First-principles data

Formula, Method, Remark, Result
"zinc-blende BeTe(100) on a cubic GaAs(100) substrate, lattice match 2", r2SCAN+rVV10, this method missed its lab check, electron barrier from GaAs into BeTe 1.23 eV
rhombohedral Bi2Te2Se(0001) on an orthorhombic Sb2S3(100) substrate, r2SCAN+rVV10 with HSE06 band edges, -, electron barrier from Sb2S3 into Bi2Te2Se -1.25 eV
cubic AlP(110) on a cubic GaP(110) substrate, r2SCAN+rVV10 with dielectric-dependent hybrid r2SCAN band edges, this method missed its lab check, electron barrier from GaP into AlP -0.46 eV